Computed values

r2SCAN+D3(BJ) predicts that AuPS2 in Pm has a unit cell volume (4 atoms) of 87.54 Å³ and a volume per atom of 21.89 Å³.
SevenNet-0 (machine-learned potential) predicts that Ga3Zr2 in Cmcm has a unit cell volume (20 atoms) of 375.1 Å³.
PET-MAD-S 1.6 (machine-learned potential) predicts that anti-CdCl2-type cesium oxide (remark: doubtful: it relaxed to a cell whose proportions differ from the given one's by over 8%) has a unit cell volume (hexagonal axes, 9 atoms) of 295.0 Å³.
r²SCAN predicts that cubic Laves phase LaAl2 in Fd-3m has a unit cell volume (24 atoms) of 538.1 Å³ and a volume per atom of 22.42 Å³.
r2SCAN+rVV10 predicts that NiMgSb in Pnma has a unit cell volume of 217.4 Å³ and a number of atoms in the cell of 12.
MACE-MPA-0 (machine-learned potential) predicts that RhPt3O8 in P2/m has a unit cell volume (Z = 1) of 132.7 Å³.
rSCAN gives VO (vanadium monoxide) in I4/mmm (remark: doubtful: the cell isn't fully relaxed) a unit cell volume (4 atoms) of 40.05 Å³.
r2SCAN0 gives Mn2SiO4 (manganese orthosilicate) in Pnma a unit cell volume of 320.0 Å³ and a number of atoms in the cell of 28.
r²SCAN gives Al5W in R-3c a unit cell volume (hexagonal axes) of 544.5 Å³, a number of formula units Z of 6 and a volume per atom of 15.12 Å³.
DFT-LDA gives AgBi3S5 in C2/m a unit cell volume of 836.3 Å³, a number of atoms in the cell of 36 and a volume per atom of 23.23 Å³.
PET-OMAD-S (machine-learned potential) predicts that Ti3VSi8 in Pmm2 has a unit cell volume (12 atoms) of 163.4 Å³.
r²SCAN gives AgCuGa2SeSTe2 in P1 a unit cell volume of 200.9 Å³ and a number of atoms in the cell of 8.
PET-MAD-S 1.6 (machine-learned potential) predicts that Cs3FrI4 in Cmmm has a unit cell volume of 968.5 Å³ and a number of atoms in the cell of 16.
r²SCAN gives Sr8Pd23TaO32 in Imm2 a unit cell volume (128 atoms) of 1615 Å³ and a volume per atom of 12.62 Å³.
DFT-LDA gives NaCl-type tin arsenide a unit cell volume of 181.8 Å³ and a number of formula units Z of 4.
GGA-PBEsol gives Ca2Ag3Au3Ga4 in Imm2 a unit cell volume (24 atoms) of 456.7 Å³.
AM05 gives Lu4SnC2Bi in P-6m2 a unit cell volume of 161.6 Å³, a number of formula units Z of 1 and a volume per atom of 20.21 Å³.
r²SCAN gives ordered Cd0.5Hg0.5Se in Cm a unit cell volume of 700.8 Å³ and a number of atoms in the cell of 24.
r²SCAN gives Ti4CuAu3 in P4mm a unit cell volume (Z = 1) of 129.6 Å³.
GGA-PBEsol gives In3B2P2As3 in R3m a unit cell volume (hexagonal axes) of 629.9 Å³ and a number of atoms in the cell of 30.
r²SCAN gives FeMn2V3 in P4/mmm a unit cell volume (Z = 1) of 79.56 Å³.
r2SCAN+rVV10 predicts that K2W3Mo3Se6 in Pm has a unit cell volume of 317.8 Å³ and a number of formula units Z of 1.
r²SCAN gives Mg6Ir4ZnCdSi4 in Cm a unit cell volume (32 atoms) of 524.9 Å³.
r2SCAN+rVV10 gives AuFrPo in Pmma a unit cell volume (Z = 2) of 250.3 Å³.